Simulation summary

SrCuMgF6 (C2/c, No. 15) by r²SCAN+U => net moment per formula unit 1.00 μB